Within r2SCAN, WO2(TeO3) (space group Cc) (remark: without LO-TO splitting) is found to have an ω_max(Γ) of 997 cm^-1.